Computed values

We ran DFT-PBEsol on monoclinic Ti3VB4 (titanium vanadium boride) (Pm) and found that its magnetic moment per formula unit is 0.00 μB.
When monoclinic Fe-Co-Pd-Ni compound FeCo3Pd4Ni6 (Pm) is calculated with DFT-r2SCAN (remark: another spin order may be lower), the magnetic moment is 14.72 μB per formula unit.
When Mg2BN2Br (C2/c) is calculated with r²SCANh, the magnetic moment is 0.00 μB/formula unit.
We ran DFT-r2SCAN on TiMo3B8 (P6/mmm) and found that its magnetic moment is 0.00 μB per formula unit.
When cubic perovskite AgMgF3 (Pm-3m) is calculated with r²SCAN+rVV10, the net magnetic moment is 0.00 μB per formula unit.
We ran DFT-r2SCAN on tetragonal Zr-Mn-Sn compound Zr2Mn5Sn3 (I4/mmm) and found that its total magnetic moment is 11.02 μB/formula unit.
When tetragonal Mn-Fe-Pd compound MnFePd6 (P4/mmm) is calculated with PW91, the total spin moment per formula unit is 8.78 μB.
When monoclinic Cu2VO5 (copper vanadium oxide) (P2_1/c) is calculated with r²SCAN+U+rVV10, the total spin moment is 0.00 μB per formula unit.
When cubic triiron silicide (Pm-3m) is calculated with DFT-PBE, the total magnetic moment per formula unit is 6.35 μB.
When Ti4Mn3Ir (Pmmm) is calculated with DFT-r2SCAN (remark: doubtful), the total magnetic moment is 1.53 μB/formula unit.
We ran r²SCAN+rVV10 on triclinic MoZn4In7Sn4Sb15Cl (P1) and found that its total magnetic moment per formula unit is 0.00 μB.
We ran DFT-r2SCAN on tetragonal NdMnZnGe2 (neodymium manganese zinc germanide) (I-4m2) (remark: 4f moments left out; the magnetic order is undecided) and found that its net magnetic moment is 3.5 μB/formula unit.
When monoclinic Na3Mg2RuO6 (sodium magnesium ruthenium oxide) (C2/m) is calculated with DFT-r2SCAN, the total spin moment is 0.00 μB per formula unit.
When Hf3Ni3Sb4 (I-43d) is calculated with DFT-r2SCAN, the total spin moment is 0.00 μB per formula unit.
We ran DFT-r2SCAN on trigonal Ti-Cu compound Ti5Cu7 (P-3m1) (remark: another spin order may be lower) and found that its total magnetic moment is 3.09 μB per formula unit.
We ran DFT-r2SCAN on tetragonal PrGaGe (praseodymium gallium germanide) (I4_1md) (remark: 4f moments left out) and found that its total spin moment is 0.00 μB per formula unit.
We ran PBE+U on monoclinic Zn2MnFeF10 (zinc manganese iron fluoride) (P2_1/c) and found that its magnetic moment is 0.00 μB/formula unit.
When rhombohedral Bi3InSe6 (bismuth indium selenide) (R3m) is calculated with r²SCAN+rVV10, the total magnetic moment is 0.00 μB/formula unit.
When hexagonal tantalum disilicide is calculated with r²SCAN+D3, the total magnetic moment is 0.00 μB per formula unit.
We ran DFT-r2SCAN on trigonal Ti3TaP4 (titanium tantalum phosphide) (P3m1) and found that its net magnetic moment is 0.00 μB per formula unit.
We ran DFT-PBEsol on orthorhombic Ba3CaRu4O12 (barium calcium ruthenium oxide) (Amm2) (remark: doubtful; another spin order may be lower) and found that its magnetic moment is 6.58 μB per formula unit.
When Na2TlAuO2 (Pnnm) is calculated with DFT-r2SCAN, the net magnetic moment is 0.00 μB per formula unit.
We ran optB86b-vdW on orthorhombic indium titanate (Imm2) and found that its total magnetic moment is 0.00 μB per formula unit.
When triclinic sulfurous dichloride (P-1) is calculated with rev-vdW-DF2, the magnetic moment is 0.00 μB/formula unit.
When orthorhombic Mg15Hf16WN32 (magnesium hafnium tungsten nitride) (Pmm2) is calculated with DFT-r2SCAN, the magnetic moment is 1.00 μB/formula unit.
When orthorhombic NbSBr (Imm2) is calculated with r²SCAN+rVV10, the net moment is 0.00 μB/formula unit.
We ran DFT-r2SCAN on orthorhombic Y-Os-Ir compound YOsIr (Imma) and found that its magnetic moment is 0.00 μB/formula unit.
We ran r²SCAN+rVV10 on tetragonal Hf-Ni compound Hf2Ni (I4/mcm) and found that its net moment per formula unit is 0.00 μB.
We ran DFT-r2SCAN on monoclinic Ag7Zn(P2O7)4 (C2) (remark: the magnetic order is undecided) and found that its total spin moment per formula unit is 1.00 μB.
We ran DFT-r2SCAN on rhombohedral Hf3Pb2CN (R3m) and found that its net magnetic moment is 0.00 μB per formula unit.
When cubic Mn-Co-In compound MnCo2In (Fm-3m) is calculated with DFT-PBEsol (remark: other calculations of this phase find no net moment), the magnetic moment is 4.30 μB/formula unit.
When rhombohedral Ni6Fe3S8 (nickel iron sulfide) (R3m) is calculated with DFT-r2SCAN (remark: the magnetic order is undecided), the total magnetic moment per formula unit is 1.10 μB.